DFT results

When CdSb<sub>2</sub>Si [I-42d] (start: r²SCAN, carriers: holes) is calculated with G0W0@r2SCAN, with spin-orbit coupling where it matters, averaged at 300 K, over all directions, the average hole effective mass (G0W0) is 0.23 mₑ.